Computed values

* Ce6Pd12In5 (P63/mcm): r²SCAN magnetisation 0.046 T, spin polarisation at Fermi level 10 %